First-principles data

Task: estimate the r2SCAN+rVV10 shifted to the HSE06 gap result for La2Se2S (space group Ibam).
Answer: calculated absorption onset relative to the band gap 1.42 eV, absorption threshold for vertical transitions at α = 10 μm⁻¹ 3.12 eV, α_dir(589 nm) 0.35 per μm and maximum theoretical PV efficiency for a 0.5-micrometer-thick absorber (direct absorption only) 6.4 %

Q: What does r2SCAN+rVV10 give for the (001) surface of TmBi2O4I (space group P4/mmm) (remark: 4f levels left out)?
A: The surface EA (semi-local DFT) is 4.98 eV and the surface semilocal ionization energy is 6.83 eV.

Task: estimate the r2SCAN+rVV10 result for a cubic LaMg(100)/cubic tantalum carbide (100) junction.
Answer: work of interfacial separation 1.94 J/m^2, d_min (film–substrate) 2.60 Å and work function of LaMg minus that of TaC -1.07 eV

Task: estimate the r2SCAN + spin-orbit coupling result for electron carriers in barium strontium titanium oxide (BaSr3Ti4O12) (space group I4mm).
Answer: absolute Seebeck coefficient S(T = 900 K) at doping level N = 1e+18 cm⁻³ -705 μV K⁻¹, absolute Seebeck coefficient S(T = 900 K) at doping level N = 1e+19 cm⁻³ -507 μV K⁻¹, absolute Seebeck coefficient S(T = 900 K) at doping level N = 1e+20 cm⁻³ -314 μV K⁻¹ and absolute Seebeck coefficient S(T = 900 K) at doping level N = 1e+21 cm⁻³ -156 μV K⁻¹

Task: estimate the r2SCAN meta-GGA result for Na4Ca2LaN2 (space group P-3m1) (spin-orbit: if heavy).
Answer: ρ(300 K) for 8 nm × 8 nm wire (r2SCAN, SOC-corrected where applicable) 16.3 uOhm cm

Q: What does r2SCAN meta-GGA give for uranium iridium carbide (U2IrC2) (space group I4/mmm)?
A: The C quadrupolar asymmetry parameter η_Q is 0.00.

Q: What does r2SCAN+rVV10 give for copper technetium bromide (Cu2TcBr6) (space group R-3)?
A: The splitting between the top valence band and the next same-spin band is 0.00 eV.

Task: estimate the HSE06+BSE result for CFN (space group I4mm) (at 4 GPa).
Answer: binding energy of the lowest Q = 0 exciton 3.762 eV, energy of the first bright exciton 5.316 eV and RI at 589 nm (incl. excitons) 1.614

Q: What does r2SCAN+rVV10 give for Y5Sb4Se (space group I4/mmm)?
A: The CIE 1976 lightness is 68, the CIE a* is 0.00, the b* (CIELAB color) is 1 and the chroma C* is 1.

Task: estimate the r2SCAN meta-GGA result for intermetallic YPt2In7 (space group I4/mmm) (remark: metallic, and in good metals electrons carry most of the heat).
Answer: B/G 2.29, v_l 3.70 km s⁻¹, shear-wave speed c_s 1.95 km s⁻¹, Debye velocity 2.18 km s⁻¹, θ_Debye 227 K and κ_min 0.52 W/m-K

Task: estimate the SevenNet-0 (machine-learned potential) result for lanthanum lead hafnium oxide (La2PbHfO6) (space group R3).
Answer: min. optical phonon freq. at Γ (imag. as negative) 69.17 cm⁻¹

Task: estimate the HSE06 hybrid DFT result for N_O in CaTa2O21P6 (space group C2/m) (Wyckoff 8j, x = 0.09, y = 0.38, z = 0.97).
Answer: transition level ε(+/0) measured from the VBM 0.91 eV, transition level ε(+/0) measured down from the CBM 3.90 eV, transition level ε(0/-) measured from the VBM 1.70 eV and transition level ε(0/-) measured down from the CBM 3.12 eV

Q: What does r2SCAN meta-GGA give for Zr3C2Bi2 (space group R-3m)?
A: The V/N is 20 Å³ per atom.

Q: What does r2SCAN meta-GGA give for tantalum gallium boride (Ta3GaB2) (space group P6_3/mmc)?
A: The enthalpy of formation is -0.6 eV per atom.

Task: estimate the HISS result for CH7P7O4 (space group Pc).
Answer: calculated min. direct gap 2.641 eV and m_h* (harmonic average over directions) 1.524 m0

Q: What does r2SCAN meta-GGA give for intermetallic MgRuSn (space group Imma)?
A: The average interband ε₂ between 800 and 2500 nm is 20.